Calculated properties

Calculations on ZrNbCAs [P-3m1] (P-3m1 order with 15% unlike pairs) with DFT (PBEsol) (remark: doubtful) yield an energy measured from that of the P3̄m1 ordering with an unlike-pair fraction of 10% of 29.35 meV per atom.